{"compound": "L11 PdPt", "method": "PET-OMat-S (machine-learned potential)", "cell volume (hexagonal axes) [Å³]": 92.24, "number of formula units Z": 3}
{"compound": "AuRhTe2", "space_group": "R-3m", "method": "r²SCAN+rVV10", "cell volume (hexagonal axes, Z = 3) [Å³]": 318.4}
{"compound": "chalcopyrite MgGeAs2", "method": "LDA", "cell volume (16 atoms) [Å³]": 384.9}
{"compound": "AlGa2Sc2N5", "space_group": "R-3m, no. 166", "method": "PBEsol", "cell volume (hexagonal axes, 30 atoms) [Å³]": 297.5}
{"compound": "YCoAl", "space_group": "P-62m", "method": "r2SCAN", "cell volume (9 atoms) [Å³]": 163.2}
{"compound": "Sc6MnNi", "space_group": "Pnma", "method": "r2SCAN", "cell volume (32 atoms) [Å³]": 679.0, "volume per atom [Å³]": 21.22}
{"compound": "MgZn3O4", "space_group": "Pm", "method": "PBE", "cell volume (8 atoms) [Å³]": 98.34}
{"compound": "CrNi4Cu", "space_group": "P4/mmm", "method": "r2SCAN", "cell volume (6 atoms) [Å³]": 65.82}
{"compound": "ScKTe2", "space_group": "R-3m, no. 166", "method": "PBEsol", "cell volume (hexagonal axes, 12 atoms) [Å³]": 375.5, "volume per atom [Å³]": 31.29}
{"compound": "Al3AgAs2Te2", "space_group": "P-4m2, no. 115", "method": "r2SCAN", "cell volume (Z = 1) [Å³]": 212.7}
{"compound": "MoW2S6O3", "space_group": "Cmmm, no. 65", "method": "MACE-MPA-0 (machine-learned potential)", "cell volume [Å³]": 553.4, "number of formula units Z": 2}
{"compound": "BeRh5Mg2B2", "space_group": "P4/mbm, no. 127", "method": "r2SCAN", "cell volume [Å³]": 239.6, "number of atoms in the cell": 20, "volume per atom [Å³]": 11.98}
{"compound": "AlAuS2", "space_group": "I-42d, no. 122", "method": "PET-OMAD-S (machine-learned potential)", "cell volume [Å³]": 327.9, "number of formula units Z": 4}
{"compound": "Nb3Ti2C", "space_group": "P-1, no. 2", "method": "r2SCAN", "cell volume (36 atoms) [Å³]": 559.8}
{"compound": "Cu3AgPt", "space_group": "R3m, no. 160", "method": "HSE03", "cell volume (hexagonal axes, Z = 3) [Å³]": 208.6}
{"compound": "In2Ni8As", "space_group": "P4/mmm, no. 123", "method": "r2SCAN", "cell volume (Z = 1) [Å³]": 140.0}
{"compound": "Ag3Cd2", "space_group": "Immm, no. 71", "method": "PBEsol", "cell volume (10 atoms) [Å³]": 177.8, "volume per atom [Å³]": 17.78}
{"compound": "Sn6Mn6Tm", "space_group": "P6/mmm, no. 191", "method": "r2SCAN", "cell volume [Å³]": 248.6, "number of formula units Z": 1}
{"compound": "Au6Pd2Cr", "space_group": "C2/m, no. 12", "method": "PBEsol", "remark": "not the ground state", "cell volume (Z = 2) [Å³]": 289.9, "volume per atom [Å³]": 16.11}
{"compound": "BaSe3", "space_group": "P-42_1m, no. 113", "method": "r2SCAN", "cell volume (Z = 2) [Å³]": 231.8, "volume per atom [Å³]": 28.97}
{"compound": "Ga2PSb", "space_group": "P3m1", "method": "HSE06", "cell volume [Å³]": 392.1, "number of formula units Z": 4}
{"compound": "Be2AlTe2Cl3", "space_group": "C2", "method": "r²SCAN+rVV10", "cell volume (Z = 2) [Å³]": 402.1}
{"compound": "YTi3Al8", "space_group": "R3m", "method": "LDA", "cell volume (hexagonal axes) [Å³]": 589.6, "number of atoms in the cell": 36, "volume per atom [Å³]": 16.38}
{"compound": "Mo2Ni7", "space_group": "C2/m", "method": "r2SCAN", "cell volume (Z = 2) [Å³]": 206.4}
{"compound": "In2Ag3Au", "space_group": "P-6m2, no. 187", "method": "PET-OMAD-S (machine-learned potential)", "cell volume (6 atoms) [Å³]": 111.5}
{"compound": "LiNi5P", "space_group": "P4/mmm, no. 123", "method": "r²SCAN+rVV10", "cell volume (Z = 1) [Å³]": 76.68, "volume per atom [Å³]": 10.95}
{"compound": "SrZrO3", "space_group": "P4mm", "method": "r2SCAN", "cell volume (5 atoms) [Å³]": 71.60, "volume per atom [Å³]": 14.32}
{"compound": "AcB6", "space_group": "Pm-3m, no. 221", "method": "r2SCAN", "cell volume (7 atoms) [Å³]": 74.27}
{"compound": "HfTiTe4", "space_group": "P2/m", "method": "optB88-vdW", "cell volume [Å³]": 180.5, "number of formula units Z": 1}
{"compound": "RuMo2Si2", "space_group": "C2/m", "method": "r2SCAN", "cell volume (Z = 4) [Å³]": 283.6}
{"compound": "Tl2NaSmCl6", "space_group": "Fm-3m", "method": "PET-OMat-S (machine-learned potential)", "cell volume [Å³]": 1269, "number of atoms in the cell": 40, "volume per atom [Å³]": 31.73}
{"compound": "L12 Co3Ti", "space_group": "Pm-3m, no. 221", "method": "PET-OMat-S (machine-learned potential)", "cell volume (4 atoms) [Å³]": 45.64, "volume per atom [Å³]": 11.41}